When substitutional C on the Ge site (CGe) in ordered Ge0.4375Si0.5625 (Pm) (site 1b at 0.38 0.5 1.0, in the growth that favours it most) is calculated with r²SCAN with HSE06 band edges, the formation energy with Fermi level in mid gap is 2.40 eV.